DFT results

LDA gives Zn2Hf2GeO8 (space group C2/m) a V/N of 11.4 Å³/atom.
SevenNet-0 (machine-learned potential) predicts that tetragonal AlRh4Mn2Si (space group No. 123) has a V/N of 13.7 Å³/atom.
r2SCAN gives rhombohedral InCdPS (space group No. 160) a V/N of 25.6 Å³/atom.
r2SCAN predicts that trigonal Rb3LuB2O6 (space group No. 164) has a V/N of 15.7 Å³/atom.